{"compound": "wurtzite-derived Mg2PN3", "method": "PET-MAD-S 1.6 (machine-learned potential)", "cell volume [Å³]": 258.9, "number of formula units Z": 4}
{"compound": "Cs4TiGeCl12", "space_group": "R-3m", "method": "r2SCAN+D3(BJ)", "unit cell volume (hexagonal axes) [Å³]": 1593, "number of formula units Z": 3}
{"compound": "calcium vanadium oxide Ca3V2O7", "space_group": "Cmc21", "method": "PBE+U", "unit cell volume (48 atoms) [Å³]": 578.9}
{"compound": "ordered Sn0.5Ge0.5", "space_group": "P63/mmc", "method": "SevenNet-0 (machine-learned potential)", "unit-cell volume [Å³]": 101.7, "number of atoms in the cell": 4}
{"compound": "perovskite RbUO3", "method": "r²SCAN", "unit cell volume [Å³]": 81.30, "number of atoms in the cell": 5, "volume per atom [Å³]": 16.26}
{"compound": "PtAuAg2Zn4", "space_group": "Pmmm", "method": "PBEsol", "conventional cell volume (8 atoms) [Å³]": 119.5}
{"compound": "zinc manganese chromium telluride ZnMnCrTe3", "space_group": "R3m", "method": "r2SCAN+rVV10", "volume of the conventional unit cell (hexagonal axes) [Å³]": 454.0, "number of formula units Z": 3}
{"compound": "Ca-Ga compound CaGa4", "space_group": "Fmmm", "method": "PET-MAD-S 1.6 (machine-learned potential)", "unit cell volume [Å³]": 398.5, "number of formula units Z": 4}
{"compound": "Hf-Ni-Au-Al compound Hf2NiAu3Al2", "space_group": "P3m1", "method": "r²SCAN", "conventional cell volume (Z = 1) [Å³]": 137.5}
{"compound": "BiSc(BO3)2", "space_group": "R-3", "method": "r²SCAN", "unit-cell volume (hexagonal axes, 30 atoms) [Å³]": 342.3}
{"compound": "gold zinc antimonide Au5ZnSb", "space_group": "P4/mmm", "method": "r²SCAN", "unit cell volume (Z = 1) [Å³]": 134.7}
{"compound": "YCF7", "space_group": "P-3", "method": "r2SCAN+rVV10", "volume of the unit cell (54 atoms) [Å³]": 799.7, "volume per atom [Å³]": 14.81}
{"compound": "lanthanum scandium nitride LaSc2N3", "space_group": "P-3m1", "method": "MACE-MPA-0+D3(BJ) (machine-learned potential)", "cell volume V [Å³]": 79.32, "number of atoms in the cell": 6, "volume per atom [Å³]": 13.22}
{"compound": "rubidium platinum sulfide Rb2PtS", "space_group": "Cmcm", "method": "HSE06", "volume of the conventional unit cell [Å³]": 485.1, "number of formula units Z": 4}
{"compound": "ZnSnSSe", "space_group": "P63mc", "method": "rev-vdW-DF2", "unit cell volume (8 atoms) [Å³]": 213.7}
{"compound": "Si", "space_group": "Ia-3", "method": "Tersoff (force field)", "unit cell volume [Å³]": 293.4, "number of atoms in the cell": 16}